First-principles data

Q: What does r2SCAN give for Mg2AsN3 (Cmc2_1)?
A: The lattice vibrational entropy at 50 K is 2.4 J/(mol K), the lattice vibrational entropy at 100 K is 14.4 J/(mol K), the lattice vibrational entropy at 200 K is 50.4 J/(mol K), the lattice vibrational entropy at 298 K is 85.8 J/(mol K), the lattice vibrational entropy at 600 K is 170.4 J/(mol K) and the lattice vibrational entropy at 1000 K is 241.8 J/(mol K).

Q: What does r2SCAN give for KScSeS (R3m)?
A: The lattice vibrational entropy at 50 K is 10.8 J/(mol K), the lattice vibrational entropy at 100 K is 41.2 J/(mol K), the lattice vibrational entropy at 200 K is 94.0 J/(mol K), the lattice vibrational entropy at 298 K is 130.4 J/(mol K), the lattice vibrational entropy at 600 K is 197.6 J/(mol K) and the lattice vibrational entropy at 1000 K is 248.0 J/(mol K).

Task: estimate the r2SCAN result for SrAu2Ge2 (I4/mmm).
Answer: lattice vibrational entropy at 50 K 50.5 J/(mol K), lattice vibrational entropy at 100 K 109.0 J/(mol K), lattice vibrational entropy at 200 K 186.0 J/(mol K), lattice vibrational entropy at 298 K 234.0 J/(mol K), lattice vibrational entropy at 600 K 320.0 J/(mol K) and lattice vibrational entropy at 1000 K 383.5 J/(mol K)

Q: What does r2SCAN give for BaSeO4 (I41/a)?
A: The lattice vibrational entropy at 50 K is 19.8 J/(mol K), the lattice vibrational entropy at 100 K is 54.0 J/(mol K), the lattice vibrational entropy at 200 K is 109.8 J/(mol K), the lattice vibrational entropy at 298 K is 151.2 J/(mol K), the lattice vibrational entropy at 600 K is 239.4 J/(mol K) and the lattice vibrational entropy at 1000 K is 311.4 J/(mol K).
When BaSeO4 (Pnma) is measured, the standard entropy is 42 cal/(mol K) (298 K).

Q: What does r2SCAN give for orthorhombic zirconium(IV) nitride (Zr3N4)?
A: The lattice vibrational entropy at 50 K is 7.0 J/(mol K), the lattice vibrational entropy at 100 K is 29.4 J/(mol K), the lattice vibrational entropy at 200 K is 81.9 J/(mol K), the lattice vibrational entropy at 298 K is 128.8 J/(mol K), the lattice vibrational entropy at 600 K is 232.4 J/(mol K) and the lattice vibrational entropy at 1000 K is 317.1 J/(mol K).

Q: What does r2SCAN+U give for NiGeTeO6 (P-31c)?
A: The lattice vibrational entropy at 50 K is 5.4 J/(mol K), the lattice vibrational entropy at 100 K is 27.9 J/(mol K), the lattice vibrational entropy at 200 K is 85.5 J/(mol K), the lattice vibrational entropy at 298 K is 140.4 J/(mol K), the lattice vibrational entropy at 600 K is 269.1 J/(mol K) and the lattice vibrational entropy at 1000 K is 377.1 J/(mol K).

Q: What does r2SCAN+rVV10 give for MgGaAlTe2Se2 (P1)?
A: The lattice vibrational entropy at 50 K is 39.2 J/(mol K), the lattice vibrational entropy at 100 K is 98.0 J/(mol K), the lattice vibrational entropy at 200 K is 189.0 J/(mol K), the lattice vibrational entropy at 298 K is 252.0 J/(mol K), the lattice vibrational entropy at 600 K is 369.6 J/(mol K) and the lattice vibrational entropy at 1000 K is 457.8 J/(mol K).

Q: What does r2SCAN+U give for InVO(PO4) (P-1)?
A: The lattice vibrational entropy at 50 K is 8.0 J/(mol K), the lattice vibrational entropy at 100 K is 31.2 J/(mol K), the lattice vibrational entropy at 200 K is 85.6 J/(mol K), the lattice vibrational entropy at 298 K is 134.4 J/(mol K), the lattice vibrational entropy at 600 K is 245.6 J/(mol K) and the lattice vibrational entropy at 1000 K is 339.2 J/(mol K).

Q: What does r2SCAN give for La2CuN2F2 (I4/mmm)?
A: The lattice vibrational entropy at 50 K is 14.0 J/(mol K), the lattice vibrational entropy at 100 K is 51.8 J/(mol K), the lattice vibrational entropy at 200 K is 128.1 J/(mol K), the lattice vibrational entropy at 298 K is 186.2 J/(mol K), the lattice vibrational entropy at 600 K is 299.6 J/(mol K) and the lattice vibrational entropy at 1000 K is 387.1 J/(mol K).

Task: estimate the r2SCAN+U result for MgFeRhO4 (P4122).
Answer: lattice vibrational entropy at 50 K 4.2 J/(mol K), lattice vibrational entropy at 100 K 21.0 J/(mol K), lattice vibrational entropy at 200 K 67.2 J/(mol K), lattice vibrational entropy at 298 K 113.4 J/(mol K), lattice vibrational entropy at 600 K 216.3 J/(mol K) and lattice vibrational entropy at 1000 K 301.0 J/(mol K)

Q: What does r2SCAN give for AgBSe2 (I-42d)?
A: The lattice vibrational entropy at 50 K is 22.4 J/(mol K), the lattice vibrational entropy at 100 K is 52.4 J/(mol K), the lattice vibrational entropy at 200 K is 98.4 J/(mol K), the lattice vibrational entropy at 298 K is 130.8 J/(mol K), the lattice vibrational entropy at 600 K is 195.2 J/(mol K) and the lattice vibrational entropy at 1000 K is 245.2 J/(mol K).

Q: What does r2SCAN+rVV10 give for zirconium tungstate (ZrW2O8) (C2/m)?
A: The lattice vibrational entropy at 50 K is 23 J/(mol K), the lattice vibrational entropy at 100 K is 69 J/(mol K), the lattice vibrational entropy at 200 K is 160 J/(mol K), the lattice vibrational entropy at 298 K is 233 J/(mol K), the lattice vibrational entropy at 600 K is 393 J/(mol K) and the lattice vibrational entropy at 1000 K is 524 J/(mol K).
As measured, ZrW2O8 (P213) has a standard entropy of 253 J/(mol K) (298 K).

Q: What does r2SCAN give for Pt2SeS (P-4m2)?
A: The lattice vibrational entropy at 50 K is 15.6 J/(mol K), the lattice vibrational entropy at 100 K is 43.6 J/(mol K), the lattice vibrational entropy at 200 K is 90.8 J/(mol K), the lattice vibrational entropy at 298 K is 125.2 J/(mol K), the lattice vibrational entropy at 600 K is 191.2 J/(mol K) and the lattice vibrational entropy at 1000 K is 241.2 J/(mol K).

Q: What does r2SCAN give for Ca3C3Se (P-6m2)?
A: The lattice vibrational entropy at 50 K is 14.7 J/(mol K), the lattice vibrational entropy at 100 K is 54.6 J/(mol K), the lattice vibrational entropy at 200 K is 126.7 J/(mol K), the lattice vibrational entropy at 298 K is 178.5 J/(mol K), the lattice vibrational entropy at 600 K is 282.8 J/(mol K) and the lattice vibrational entropy at 1000 K is 366.1 J/(mol K).

Q: What does r2SCAN+U give for Rb4Fe2O5 (C2/c)?
A: The lattice vibrational entropy at 50 K is 54 J/(mol K), the lattice vibrational entropy at 100 K is 139 J/(mol K), the lattice vibrational entropy at 200 K is 265 J/(mol K), the lattice vibrational entropy at 298 K is 354 J/(mol K), the lattice vibrational entropy at 600 K is 531 J/(mol K) and the lattice vibrational entropy at 1000 K is 668 J/(mol K).

Q: What does r2SCAN give for pyrochlore erbium ruthenate (Er2Ru2O7)?
A: The lattice vibrational entropy at 50 K is 16 J/(mol K), the lattice vibrational entropy at 100 K is 55 J/(mol K), the lattice vibrational entropy at 200 K is 142 J/(mol K), the lattice vibrational entropy at 298 K is 218 J/(mol K), the lattice vibrational entropy at 600 K is 384 J/(mol K) and the lattice vibrational entropy at 1000 K is 517 J/(mol K).

Task: estimate the r2SCAN result for Sr2YAg5S6 (C2/m).
Answer: lattice vibrational entropy at 50 K 95 J/(mol K), lattice vibrational entropy at 100 K 228 J/(mol K), lattice vibrational entropy at 200 K 423 J/(mol K), lattice vibrational entropy at 298 K 552 J/(mol K), lattice vibrational entropy at 600 K 788 J/(mol K) and lattice vibrational entropy at 1000 K 966 J/(mol K)

Task: estimate the r2SCAN result for CuMg2(PO4)2 (P-1).
Answer: lattice vibrational entropy at 50 K 8 J/(mol K), lattice vibrational entropy at 100 K 40 J/(mol K), lattice vibrational entropy at 200 K 120 J/(mol K), lattice vibrational entropy at 298 K 194 J/(mol K), lattice vibrational entropy at 600 K 368 J/(mol K) and lattice vibrational entropy at 1000 K 519 J/(mol K)

Task: estimate the r2SCAN result for CaAg6F12 (P1).
Answer: lattice vibrational entropy at 50 K 103 J/(mol K), lattice vibrational entropy at 100 K 249 J/(mol K), lattice vibrational entropy at 200 K 483 J/(mol K), lattice vibrational entropy at 298 K 646 J/(mol K), lattice vibrational entropy at 600 K 961 J/(mol K) and lattice vibrational entropy at 1000 K 1199 J/(mol K)

Q: What does r2SCAN+U give for NaMo2(PO4)3 (C2)?
A: The lattice vibrational entropy at 50 K is 22 J/(mol K), the lattice vibrational entropy at 100 K is 81 J/(mol K), the lattice vibrational entropy at 200 K is 205 J/(mol K), the lattice vibrational entropy at 298 K is 311 J/(mol K), the lattice vibrational entropy at 600 K is 554 J/(mol K) and the lattice vibrational entropy at 1000 K is 763 J/(mol K).

Q: What does r2SCAN+rVV10 give for SrMgTe2 (R-3m)?
A: The lattice vibrational entropy at 50 K is 26.4 J/(mol K), the lattice vibrational entropy at 100 K is 71.2 J/(mol K), the lattice vibrational entropy at 200 K is 132.0 J/(mol K), the lattice vibrational entropy at 298 K is 170.0 J/(mol K), the lattice vibrational entropy at 600 K is 238.8 J/(mol K) and the lattice vibrational entropy at 1000 K is 289.6 J/(mol K).

Q: What does r2SCAN+U give for CaCoF6 (R-3)?
A: The lattice vibrational entropy at 50 K is 21.6 J/(mol K), the lattice vibrational entropy at 100 K is 58.4 J/(mol K), the lattice vibrational entropy at 200 K is 130.4 J/(mol K), the lattice vibrational entropy at 298 K is 188.8 J/(mol K), the lattice vibrational entropy at 600 K is 312.0 J/(mol K) and the lattice vibrational entropy at 1000 K is 410.4 J/(mol K).

Task: estimate the r2SCAN result for Ba2UO2(PO4)2 (P-1).
Answer: lattice vibrational entropy at 50 K 40 J/(mol K), lattice vibrational entropy at 100 K 112 J/(mol K), lattice vibrational entropy at 200 K 237 J/(mol K), lattice vibrational entropy at 298 K 333 J/(mol K), lattice vibrational entropy at 600 K 543 J/(mol K) and lattice vibrational entropy at 1000 K 720 J/(mol K)

Task: estimate the r2SCAN result for ThCr2Si2-type ScCo2Si2.
Answer: lattice vibrational entropy at 50 K 3.5 J/(mol K), lattice vibrational entropy at 100 K 22.0 J/(mol K), lattice vibrational entropy at 200 K 68.5 J/(mol K), lattice vibrational entropy at 298 K 107.5 J/(mol K), lattice vibrational entropy at 600 K 187.0 J/(mol K) and lattice vibrational entropy at 1000 K 249.0 J/(mol K)

Q: What does r2SCAN+rVV10 give for NaHoSe2 (R-3m)?
A: The lattice vibrational entropy at 50 K is 18.0 J/(mol K), the lattice vibrational entropy at 100 K is 56.8 J/(mol K), the lattice vibrational entropy at 200 K is 115.2 J/(mol K), the lattice vibrational entropy at 298 K is 152.8 J/(mol K), the lattice vibrational entropy at 600 K is 221.2 J/(mol K) and the lattice vibrational entropy at 1000 K is 271.6 J/(mol K).

Task: estimate the r2SCAN result for Bi2Ta3S6 (P63/mcm).
Answer: lattice vibrational entropy at 50 K 47 J/(mol K), lattice vibrational entropy at 100 K 119 J/(mol K), lattice vibrational entropy at 200 K 243 J/(mol K), lattice vibrational entropy at 298 K 334 J/(mol K), lattice vibrational entropy at 600 K 515 J/(mol K) and lattice vibrational entropy at 1000 K 652 J/(mol K)

Q: What does r2SCAN+U give for NbVO4 (P2/c)?
A: The lattice vibrational entropy at 50 K is 3.6 J/(mol K), the lattice vibrational entropy at 100 K is 18.0 J/(mol K), the lattice vibrational entropy at 200 K is 59.4 J/(mol K), the lattice vibrational entropy at 298 K is 99.0 J/(mol K), the lattice vibrational entropy at 600 K is 187.8 J/(mol K) and the lattice vibrational entropy at 1000 K is 260.4 J/(mol K).

Task: estimate the r2SCAN result for alpha-scandium (Sc).
Answer: lattice vibrational entropy at 50 K 2.0 J/(mol K), lattice vibrational entropy at 100 K 9.4 J/(mol K), lattice vibrational entropy at 200 K 22.8 J/(mol K), lattice vibrational entropy at 298 K 32.0 J/(mol K), lattice vibrational entropy at 600 K 48.9 J/(mol K) and lattice vibrational entropy at 1000 K 61.5 J/(mol K)
As measured, it has a standard entropy of 8.28 cal/(mol K) (α, 298 K).

Q: What does r2SCAN give for LiLa(CN2)2 (P2_1/m)?
A: The lattice vibrational entropy at 50 K is 8.8 J/(mol K), the lattice vibrational entropy at 100 K is 34.4 J/(mol K), the lattice vibrational entropy at 200 K is 92.0 J/(mol K), the lattice vibrational entropy at 298 K is 140.0 J/(mol K), the lattice vibrational entropy at 600 K is 244.8 J/(mol K) and the lattice vibrational entropy at 1000 K is 334.4 J/(mol K).

Q: What does r2SCAN+rVV10 give for ReO2Cl3 (Pnnm)?
A: The lattice vibrational entropy at 50 K is 28.2 J/(mol K), the lattice vibrational entropy at 100 K is 67.8 J/(mol K), the lattice vibrational entropy at 200 K is 132.0 J/(mol K), the lattice vibrational entropy at 298 K is 178.8 J/(mol K), the lattice vibrational entropy at 600 K is 271.8 J/(mol K) and the lattice vibrational entropy at 1000 K is 345.0 J/(mol K).

Task: estimate the r2SCAN+U result for NaNi(SO4)F (C2/c).
Answer: lattice vibrational entropy at 50 K 15.2 J/(mol K), lattice vibrational entropy at 100 K 46.4 J/(mol K), lattice vibrational entropy at 200 K 108.0 J/(mol K), lattice vibrational entropy at 298 K 159.2 J/(mol K), lattice vibrational entropy at 600 K 270.4 J/(mol K) and lattice vibrational entropy at 1000 K 364.8 J/(mol K)

Q: What does r2SCAN+U give for Ba4CoNbO8 (Cmmm)?
A: The lattice vibrational entropy at 50 K is 32 J/(mol K), the lattice vibrational entropy at 100 K is 109 J/(mol K), the lattice vibrational entropy at 200 K is 252 J/(mol K), the lattice vibrational entropy at 298 K is 363 J/(mol K), the lattice vibrational entropy at 600 K is 585 J/(mol K) and the lattice vibrational entropy at 1000 K is 757 J/(mol K).